Formula; Symmetry; Method; Softest optical mode frequency at q = 0 (negative if unstable) [cm⁻¹]; Mean linear thermal expansivity at 300 K [×10⁻⁶ K⁻¹]; Basal-plane linear expansion coefficient α⊥ at 300 K [×10⁻⁶ K⁻¹]; CTE ∥ c at 300 K [×10⁻⁶ K⁻¹]; Average Grüneisen parameter at 300 K; Molar heat capacity at constant pressure and 300 K [J/(mol K)]
AlBN2; P-4m2; PET-OMAD-S (machine-learned potential); 406.1; 3.302; 5.447; -0.987; 0.954; 52.68